ordered K$_{0.5}$Rb$_{0.5}$H [#123]; vdW-DF-C09; cell volume V (4 atoms): 81.39 Å³
HgAl2CrF8 [Cmmm]; hybrid DFT (HSE06); volume of the conventional unit cell (24 atoms): 366.7 Å³
Hf<sub>3</sub>Nd<sub>3</sub>PbSbO<sub>14</sub> [P3<sub>1</sub>21]; DFT (r2SCAN); unit cell volume (Z = 3): 916.7 Å³; volume per atom: 13.89 Å³
Ti$_{4}$CN$_{2}$ [#119]; HSEsol; unit-cell volume (14 atoms): 148.6 Å³; volume per atom: 10.61 Å³
Pt (platinum) [#225]; revPBE; unit-cell volume: 63.01 Å³; number of atoms in the cell: 4
MoCrAs$_{3}$ [#12]; DFT (r2SCAN); unit cell volume (Z = 4): 341.4 Å³
KSi3As2P [Pbam]; DFT (r2SCAN); unit cell volume: 698.9 Å³; number of atoms in the cell: 28
La$_{2}$Pd$_{2}$O$_{7}$ [#227]; DFT (r2SCAN); unit cell volume (88 atoms): 1160 Å³; volume per atom: 13.18 Å³
MoRu$_{3}$Al$_{2}$ [#65]; HSEsol; volume of the unit cell: 160.9 Å³; number of formula units Z: 2
ZnZrH$_{6}$ [#166]; PET-OMAD-S (machine-learned potential); cell volume V (hexagonal axes, 24 atoms): 159.3 Å³; volume per atom: 6.638 Å³
BaNi$_{2}$Ge$_{2}$O$_{7}$ [#139]; rigid-ion Morse (force field) (remark: not the ground state); cell volume V (24 atoms): 257.8 Å³
PtPbF$_{6}$ [#148]; r²SCAN+rVV10; unit cell volume (hexagonal axes, Z = 3): 359.9 Å³
CuF$_{2}$·2H$_{2}$O [#33]; DFT (r2SCAN); unit cell volume: 295.2 Å³; number of formula units Z: 4
ordered HgS$_{0.5}$Te$_{0.5}$ [#156]; optB88-vdW; unit cell volume: 258.0 Å³; number of atoms in the cell: 8
BaSr$_{2}$CoSi$_{2}$O$_{8}$ [#164]; MACE-MPA-0 (machine-learned potential); cell volume (14 atoms): 191.4 Å³
antifluorite magnesium plumbide; hybrid DFT (HSE06); cell volume V: 319.4 Å³; number of atoms in the cell: 12
ordered Sc$_{0.5}$Ga$_{0.5}$N [#156]; PET-OMAD-S (machine-learned potential); cell volume V: 51.07 Å³; number of atoms in the cell: 4
Rb$_{3}$TeF [#221]; DFT (PBEsol); volume of the conventional unit cell: 163.7 Å³; number of atoms in the cell: 5; volume per atom: 32.74 Å³
monoclinic HfO2 [P21/c]; MACE-MPA-0 (machine-learned potential); volume of the unit cell (Z = 4): 141.0 Å³
Ag$_{4}$Zn [#12]; AM05; unit cell volume (Z = 2): 162.7 Å³
LiSr$_{2}$Sn$_{3}$ [#59]; DFT (PBE); cell volume V (12 atoms): 364.4 Å³
Cs$_{2}$SnHgBr$_{6}$ [#148]; hybrid DFT (HSE06); unit cell volume (hexagonal axes, Z = 3): 1125 Å³
CdPO$_{3}$F [#148]; r²SCAN+rVV10; volume of the conventional unit cell (hexagonal axes): 483.8 Å³; number of formula units Z: 6
ZnGeAs$_{2}$ (zinc germanium arsenide) [#6]; rev-vdW-DF2; unit cell volume: 275.9 Å³; number of atoms in the cell: 12